crystal & symmetry & system & functional & remark & result \\
\hline
CuAlTeS & Cc & Te on S's site & DD-RSH-CAM & further charges may be stable & E(0/−2) - E_VBM 2.93 eV; E_CBM - E(0/−2) 0.05 eV \\
α-Al2O3 & - & C_O–C_O & HSE & C_O–C_O(+4) may not be converged; the host may rearrange around C_O–C_O(+4); a level of C_O–C_O may be missing & E(+4/+2) - E_VBM 1.57 eV; E_CBM - E(+4/+2) 6.54 eV \\
K4ZnAs2 & R-3m & K on Zn's site & DD-RSH-CAM & - & E(+3/+2) - E_VBM 0.16 eV; E_CBM - E(+3/+2) 1.91 eV; E(+2/+1) - E_VBM 1.02 eV; E_CBM - E(+2/+1) 1.05 eV; E(+1/0) - E_VBM 1.74 eV; E_CBM - E(+1/0) 0.33 eV \\
Mo4O15Y2 & P2_1/c & Co_Mo center, on the 4e position, fractional coordinates 0.12, 0.1, 0.16 & r²SCAN with HSE06 band edges & - & E(+2/+1) - E_VBM 1.20 eV; E_CBM - E(+2/+1) 3.60 eV; E(+1/0) - E_VBM 1.68 eV; E_CBM - E(+1/0) 3.12 eV; E(0/−1) - E_VBM 2.10 eV; E_CBM - E(0/−1) 2.70 eV \\
low quartz (O2Si) & - & As_Si–Al_Si & r²SCAN & - & E(+1/0) - E_VBM 0.01 eV; E(0/−2) - E_VBM 4.58 eV \\
GaAlO3 & Pna21 & Mg on Ga's site, site 4a at 0.18 0.84 0.19 & r²SCAN with HSE06 band edges & further charges may be stable & E(0/−1) - E_VBM 1.77 eV; E_CBM - E(0/−1) 3.51 eV \\
Bi3InSn2Se8 & C2/m & Se vacancy, site 4i at 0.12 0 0.46 & HSE & further charges may be stable & E(+2/+1) - E_VBM 0.65 eV; E_CBM - E(+2/+1) 0.00 eV; E(+1/0) - E_VBM 0.65 eV; E_CBM - E(+1/0) 0.00 eV \\
Al2Se4Zn & I-4 & Zn_Al center, on the 2b lattice site at 0, 0, 0.5 & r²SCAN with HSE06 band edges & further charges may be stable & E(0/−1) - E_VBM 0.83 eV; E_CBM - E(0/−1) 2.46 eV \\